Simulation summary

rocksalt CTa [Fm-3m] by DFT-PBEsol → cell volume 87.80 Å³, number of atoms in the cell 8
C₃Pb₇Si₄ [R3m] by DFT-r2SCAN → cell volume (hexagonal axes, Z = 3) 1035 Å³
Mg3Zn3S2Te3Se [Cm] by DFT-HSE06 → cell volume 638.4 Å³, number of atoms in the cell 24
TiCuGa₂ intermetallic [C2/m] by DFT-r2SCAN → cell volume 114.0 Å³, number of atoms in the cell 8
Na5NpO6 [C2/m] by DFT-PBE → cell volume 323.0 Å³, number of atoms in the cell 24
Ni2Pt2AlSi7 [Fmm2] by MACE-MPA-0 (machine-learned potential) → cell volume 721.5 Å³, number of atoms in the cell 48
α-GaPO4 [P3121] by DFT-HSE06 → cell volume 239.9 Å³, number of atoms in the cell 18
TlSbF4 [C2] by DFT-PBEsol → cell volume 230.4 Å³, number of atoms in the cell 12
vanadium molybdenum chromium oxide (VMo₂CrO₆) [R3] by r2SCAN+rVV10 → cell volume (hexagonal axes) 291.2 Å³, number of formula units Z 3
Hf3Zr2O10 [R-3m] by PET-OMat-S (machine-learned potential) → cell volume (hexagonal axes) 494.5 Å³, number of atoms in the cell 45, volume per atom 10.99 Å³
scandium aluminum oxide (Sc₃AlO₆) [R3] by DFT-PBEsol → cell volume (hexagonal axes, 30 atoms) 322.0 Å³
vanadium titanium carbide (V₄TiC₅) [R-3m] by DFT-PBEsol → cell volume (hexagonal axes) 268.1 Å³, number of formula units Z 3, volume per atom 8.937 Å³
titanium silicide (TiSi) [Fm-3m] by MACE-MPA-0 (machine-learned potential) → cell volume 128.8 Å³, number of atoms in the cell 8
Bi₂SbTe₃ [P-3m1] by HSE06+D3 → cell volume 380.3 Å³, number of atoms in the cell 12
MoS₇SeTi₃ [P3m1] by PBE+D3(BJ) → cell volume 219.8 Å³, number of atoms in the cell 12, volume per atom 18.32 Å³
yttrium nickel boride (YNiB₂) [Pnma] by DFT-r2SCAN → cell volume (16 atoms) 187.2 Å³, volume per atom 11.70 Å³